Simulation summary

YMoN3 in P2_1/m | r2SCAN | valence-band separation Ev1 − Ev2 0.29 eV
HfNi4Al3 in R-3m | r2SCAN | Hf 5d projected DOS at the Fermi level (states/eV per Hf atom) 0.84 | Ni 3d projected DOS at the Fermi level (states/eV per Ni atom) 0.51 | Al 3p projected DOS at the Fermi level (states/eV per Al atom) 0.27
Ag2Cr3TaS8 in Pm | r2SCAN | largest sphere-integrated spin magnetisation 2.65 Bohr magnetons
Sc3Mo2Si3 in P6_3/mcm | r2SCAN | free-carrier plasma frequency 2.10 eV | Fermi-surface rms average of vF 2.49 ×10⁵ m/s | bulk resistivity × electron mean free path 35.4 ×10⁻¹⁶ Ω m² | lowest plasma frequency ωp 1.92 eV | largest principal plasma frequency 2.43 eV | product of resistivity and electron mean free path along the most favourable axis 28.9 ×10⁻¹⁶ Ω m²
CaZn5 in P6/mmm | r2SCAN | dimensionless electron–phonon coupling (EPC) strength λ 0.44 | partial λ of the lowest three phonon branches relative to λ_tot 31 % | superconducting critical temperature Tc 0.45 K | anisotropic superconducting transition temperature 0.49 K | Tc^McMillan 0.51 K | Allen–Dynes Tc 0.52 K
Ni7Rh2Pd in P-1 | r2SCAN | EFG tensor eigenvalue Vzz for Rh 0.78 ×10²¹ V/m² | ηQ(Rh) 0.96 | EFG tensor eigenvalue Vzz for Pd 0.74 ×10²¹ V/m² | ηQ(Pd) 0.49 | size of the Pd NMR quadrupolar coupling CQ 11.8 MHz | highest NQR transition frequency for Pd 3.40 MHz
InCrO3 in R-3 | r2SCAN | calculated band-gap energy 1.91 eV
BaTe3 in P-42_1m | r²SCAN+rVV10 | mean phonon frequency ⟨ω⟩ for Ba atoms 69 cm^-1 | mean phonon frequency ⟨ω⟩ for Te atoms 90 cm^-1
Ga2Se2Te in I4_1md | BEEF-vdW | harmonic mean of the directional hole effective masses 0.461 m_e | median photon energy hν for optical transitions 4.674 eV
Ta2WMoS8 in P-6m2, Sb substituting for S (site 2 of 4), 3.12% Sb | rev-vdW-DF2 | density of electronic states g(E) within roughly 0.4 eV on either side of the Fermi level 0.437 states/eV per atom
Ca3BiI3 in Pm-3m | r²SCAN+rVV10 | valence-band separation Ev1 − Ev2 0.00 eV
Rh3PtGa in C2/c | r2SCAN | N(EF) with SOC 1.11 per eV per atom